We ran r2SCAN on the 119Sn Mössbauer spectrum of Na2Rh2SnO6 (space group C2/m) and found that its Sn isomer shift δ (vs. CaSnO3 or SnO2) is 0.65 mm/s, its Mössbauer quadrupole splitting of tin is -0.88 mm/s, its principal EFG component Vzz at the Sn site is 10.4 ×10²¹ V/m² and its asymmetry parameter of the electric field gradient at Sn is 0.32. When orthorhombic potassium ethanedioate (space group No. 55) is calculated with HSE06, the calculated minimum vertical gap between the valence and conduction bands is 4.43 eV and the calculated energy gap including spin-orbit interaction is 4.43 eV. When TaMo2 (space group Cmcm) is calculated with r2SCAN, the average volume per atom is 16.3 Å³ per atom. When rhombohedral WMoO6 (space group No. 160) (under an applied pressure of 6 GPa) is calculated with r2SCAN, the wavenumber of the lowest-lying optical phonon at the Brillouin zone centre (negative if imaginary) is -109.7 cm-1. We ran r2SCAN+SOC on valence-band holes in monoclinic Cd2Zn2TeSe3 (space group No. 5) and found that its absolute Seebeck coefficient S(T = 300 K) at doping level N = 1e+18 cm⁻³ is 466 μV K⁻¹, its absolute Seebeck coefficient S(T = 300 K) at doping level N = 1e+19 cm⁻³ is 278 μV K⁻¹, its absolute Seebeck coefficient S(T = 300 K) at doping level N = 1e+20 cm⁻³ is 126 μV K⁻¹ and its absolute Seebeck coefficient S(T = 300 K) at doping level N = 1e+21 cm⁻³ is 42 μV K⁻¹. We ran r2SCAN on K3Zn2PdF9 (space group P-3m1) and found that its energy above hull (E_hull) is 12 meV atom⁻¹, its cohesion energy is 3.75 eV atom⁻¹ and its crystal density is 4.15 g cm⁻³. When rhombohedral Ba4CdRe2O12 (space group No. 160) is calculated with r2SCAN+SOC, the spin-orbit-induced spin splitting in the valence band is 0.00 meV, the spin-splitting parameter α of the valence band is 0.07 eV Å, the SOC-induced conduction-band spin splitting is 11 meV and the SOC-induced spin-splitting parameter α (conduction band) is 0.11 eV Å. When tetragonal PtCuAu6 (space group No. 123) is calculated with r2SCAN, the G is 24.9 GPa, the Young's modulus (Y) is 71.2 GPa, the Poisson's coefficient ν is 0.43, the crystal density is 18.1 g cm⁻³, the bulk modulus is 167 GPa and the universal anisotropy is 0.96. When a substitutional Tm impurity at the K site in triclinic K3AlAs2 (space group No. 2) (Wyckoff 2i, x = 0.46, y = 0.42, z = 0.31, growth conditions giving the defect its lowest formation energy) is calculated with r2SCAN+rVV10 with HSE06 band edges (remark: further charges may be stable), the E_form at the VBM (q = +2) is 0.07 eV, the E_form at the VBM (q = +1) is 0.71 eV and the E_form at the VBM (q = 0) is 1.60 eV. When monoclinic niobium triselenide (space group No. 11) is calculated with vdW-DF2, the elastic stiffness coefficient c33 is 52.2 GPa, the elastic stiffness coefficient c44 is 21.4 GPa and the elastic stiffness coefficient c66 is 11.1 GPa. We ran LDA on tetragonal Hf8CoRhZn2 (space group No. 139) and found that its net magnetic moment μ is 0.00 μB per atom. When tetragonal PdAgAu6 (space group No. 123) is calculated with r2SCAN, the G is 26.2 GPa, the Young's modulus (Y) is 74.4 GPa, the Poisson's coefficient ν is 0.42, the crystal density is 16.9 g cm⁻³, the bulk modulus is 151 GPa and the universal anisotropy is 0.92. When valence-band holes in trigonal MgCd7O8 (space group No. 156) is calculated with r2SCAN+SOC (remark: The undoped crystal's own electrons and holes change the coefficient by 10 μV/K or more up to 10¹⁹ per cm³ at 600 K and up to 10²⁰ at 900 K, and the second set's often at heavier doping and lower temperature too. Those values, of which some even have their sign reversed, hang on the gap, and on giving electrons and holes the same relaxation time. r2SCAN usually makes a gap too narrow. HSE06 gives these bands a gap of 1.45 eV), the absolute Seebeck coefficient S(T = 900 K) at doping level N = 1e+18 cm⁻³ is -227 μV K⁻¹, the absolute Seebeck coefficient S(T = 900 K) at doping level N = 1e+19 cm⁻³ is 26 μV K⁻¹, the absolute Seebeck coefficient S(T = 900 K) at doping level N = 1e+20 cm⁻³ is 377 μV K⁻¹ and the absolute Seebeck coefficient S(T = 900 K) at doping level N = 1e+21 cm⁻³ is 201 μV K⁻¹. When zircon-type scandium(III) phosphate is calculated with r2SCAN, the heat of formation is -3.16 eV atom⁻¹. When tetragonal TaIrAl (space group No. 107) is calculated with r2SCAN, the N(E) within ~0.2 eV of EF is 0.548 states/eV per atom, the mean Fermi speed is 4.465 10⁵ m/s, the intraband plasma frequency ωp (isotropic average) is 4.700 eV, the basal-plane Drude plasma energy ħω_p is 4.288 eV, the free-carrier plasma energy in the c direction is 5.431 eV and the ⟨ρλ⟩ (orientational average) is 11.40 10⁻¹⁶ Ω m². We ran r2SCAN on monoclinic Ag2In (space group No. 15) (remark: metallic, and in good metals electrons carry most of the heat) and found that its carrier thermal conductivity LσT at room temperature calculated with PBEsol is 110 W m-1 K-1, its bulk modulus divided by modulus of rigidity is 3.32, its speed of longitudinal sound waves is 3.51 km/s, its shear sound velocity is 1.63 km/s, its mean sound velocity vm is 1.83 km/s, its Debye temp. is 205 K and its lower limit of lattice thermal conductivity is 0.53 W m-1 K-1. We ran r2SCAN+SOC on monoclinic dithallium triselenide (space group No. 15) (remark: The undoped crystal's own electrons and holes change the coefficient by 10 μV/K or more up to 10¹⁸ per cm³ at 600 K and up to 10¹⁹ at 900 K, and the second set's often at heavier doping and lower temperature too. Those values, of which some even have their sign reversed, hang on the gap, and on giving electrons and holes the same relaxation time. r2SCAN usually makes a gap too narrow. HSE06 gives these bands a gap of 0.97 eV) and found that its intrinsic Seebeck coefficient along the direction of highest electrical conductivity at 600 K is -560 μV K⁻¹, its intrinsic Seebeck coefficient along the direction of highest electrical conductivity at 900 K is -420 μV K⁻¹, its Seebeck coefficient α without doping (second most conductive axis, T = 600 K) is -468 μV K⁻¹, its Seebeck coefficient α without doping (second most conductive axis, T = 900 K) is -332 μV K⁻¹, its undoped Seebeck coefficient along the third-best conducting direction at 600 K is -177 μV K⁻¹ and its undoped Seebeck coefficient along the third-best conducting direction at 900 K is -198 μV K⁻¹. We ran r2SCAN with HSE06 band edges on a substitutional Ge impurity at the C site in 4H-carborundum (2b position, fractional coordinates 1/3, 2/3, 0.44) (remark: further charges may be stable) and found that its zero-phonon transition energy for electron capture by the q = +1 defect is 2.49 eV, its Franck-Condon shift dFC for capture of an electron by a center of charge +1 is 0.28 eV, its mean phonon energy ħω for electron capture at q = +1 is 87 meV, its lower bound to the Huang-Rhys S factor for electron capture at a centre in charge state +1 is 3.2, its classical electron capture barrier for charge state +1 is 4.45 eV and its peak emission energy Eem for electron capture at charge +1 (if radiative) is 2.21 eV. We ran HSE06 on SnSiC (space group Imm2) and found that its heat of formation is 0.64 eV atom⁻¹. We ran LDA on C16H11IO (space group P1) (at 2 GPa) and found that its me* is 2.27 m₀. When tetragonal BaCaGa (space group No. 129) is calculated with r2SCAN, the ε′(633 nm) is -1.5 and the dielectric loss factor ε″ at 633 nm wavelength is 16. When Mo2SeS3 (space group P-6m2) is calculated with r2SCAN+rVV10 and r2SCAN, the maximum TSM electromechanical coupling k² is 0.0 %, the highest transverse thin-film piezoelectric coefficient e31,f is 0.00 C/m² and the highest piezoelectric harvester figure of merit is 0 GPa. We ran PET-OMat-S (machine-learned potential) on YIn4P5 (space group I-4m2) and found that its Hill shear modulus is 17.67 GPa, its aggregate Young's modulus Y (VRH) is 48.02 GPa, its elastic stiffness coefficient c11 is 96.93 GPa, its elastic stiffness coefficient c12 is 25.99 GPa, its elastic stiffness coefficient c13 is 45.63 GPa and its elastic stiffness coefficient c33 is 82.42 GPa. When orthorhombic Pd7Se4 (space group No. 18) is calculated with r2SCAN (remark: without LO-TO splitting), the highest Γ-point phonon frequency is 258 cm-1. We ran HSE06+SOC on monoclinic BaAuScSe3 (space group No. 11) and found that its intrinsic carrier concentration ni at T = 600 K is 1.3e+16 cm^-3 and its intrinsic carrier concentration ni at T = 900 K is 3.9e+17 cm^-3. When monoclinic Rb2CaThS4 (space group No. 10) is calculated with r2SCAN (remark: without LO-TO splitting), the highest Γ-point phonon frequency is 292 cm-1. When a neutral missing Zr atom in m-zirconium oxide (in the zirconium-rich limit) is calculated with r2SCAN, the total magnetic moment change ΔM is 0.0 μ_B. When tetragonal SrCaZn2F8 (space group No. 82) is calculated with r2SCAN, the energy offset between the first and second valence bands is 0.15 eV. When monoclinic CuNOF4 (space group No. 12) is calculated with HSE06, the calculated bandgap energy is 3.54 eV. We ran r2SCAN on tetragonal Fr3BeH5 (space group No. 140) and found that its heat of formation is -0.29 eV atom⁻¹. When orthorhombic NiCu5Al6 (space group No. 65) is calculated with r2SCAN, the width of the hyperbolic frequency range is 0.00 eV and the absorptive part ε2 of the interband dielectric function averaged from 800 to 2500 nm is 35. When Heusler TiCo2Al (space group Fm-3m) (+3% uniaxial strain along [001]) is calculated with LDA+SOC, the net magnetic moment μ is 0.00 μB per atom. As measured, unstrained TiCo2Al (L2_1, Fm-3m) has a saturation moment per atom of 0.175 μB.